First-principles data

| crystal | space group | theory | result |
|---|---|---|---|
| Cs2Au2HfSe4 | C222 | LDA | volume of the conventional unit cell 512.1 Å³; number of formula units Z 2 |
| Cu3MgSi4O12 | No. 11 | r2SCAN+U | unit cell volume 468.4 Å³; number of atoms in the cell 40 |
| sodium peroxide | No. 187 | SG4 | unit cell volume 51.41 Å³; number of atoms in the cell 4 |
| SrCaO2 | No. 123 | r2SCAN | cell volume V 62.36 Å³; number of formula units Z 1 |
| Zn3TiVN5 | No. 4 | r2SCAN | unit cell volume 233.4 Å³; number of formula units Z 2; volume per atom 11.67 Å³ |
| RbNaCdSnS4 | No. 82 | LDA | volume of the conventional unit cell 407.9 Å³; number of formula units Z 2 |
| TaTe5 | No. 63 | vdW-DF3-opt2 | volume of the conventional unit cell (Z = 4) 729.1 Å³; volume per atom 30.38 Å³ |
| WMo2 | No. 164 | PBEsol | volume of the unit cell 46.39 Å³; number of atoms in the cell 3 |
| Li2LaIn | No. 225 | r2SCAN | volume of the unit cell (Z = 4) 362.2 Å³; volume per atom 22.64 Å³ |
| Ta4RhAl11 | No. 21 | LDA | unit-cell volume (Z = 2) 486.7 Å³ |
| tantalum mononitride | No. 189 | r2SCAN | conventional cell volume 68.48 Å³; number of formula units Z 3; volume per atom 11.41 Å³ |
| ZrTiGe | No. 139 | PBE | unit cell volume (Z = 4) 218.6 Å³ |
| HfGe | No. 63 | r2SCAN | conventional cell volume 144.9 Å³; number of atoms in the cell 8; volume per atom 18.11 Å³ |
| Fe3Ge2O8 | No. 64 | HSE06 | volume of the conventional unit cell (Z = 4) 564.7 Å³; volume per atom 10.86 Å³ |
| zinc tin arsenide | No. 160 | PBE+D3(BJ) | cell volume V (hexagonal axes) 305.7 Å³; number of formula units Z 3; volume per atom 25.48 Å³ |
| Cs6RbSiAs7S15 | P1 | r2SCAN+rVV10 | unit-cell volume (30 atoms) 925.2 Å³; volume per atom 30.84 Å³ |
| Cs2InBr5 | I4mm | SG4 | unit cell volume 667.6 Å³; number of atoms in the cell 16; volume per atom 41.73 Å³ |
| Ti4S5 | I4/m | MACE-MPA-0 (machine-learned potential) | unit cell volume (18 atoms) 285.1 Å³ |
| delafossite copper gallium oxide | - | rev-vdW-DF2 | volume of the conventional unit cell (hexagonal axes, Z = 3) 134.4 Å³; volume per atom 11.20 Å³ |
| body-centered cubic tungsten | - | PBEsol | volume of the conventional unit cell (2 atoms) 31.40 Å³ |
| ordered ZnTe0.25Se0.25S0.5 | No. 8 | SevenNet-l3i5 (machine-learned potential) | cell volume V (16 atoms) 374.5 Å³; volume per atom 23.41 Å³ |
| Cs3Sm2TbS6 | No. 12 | r2SCAN+rVV10 | conventional cell volume (24 atoms) 709.7 Å³; volume per atom 29.57 Å³ |
| LaSi3 | No. 221 | PBEsol | unit cell volume (Z = 1) 76.47 Å³; volume per atom 19.12 Å³ |
| FeCo4Pd5 | Pmmm | EAM (force field) | cell volume V (Z = 1) 132.0 Å³ |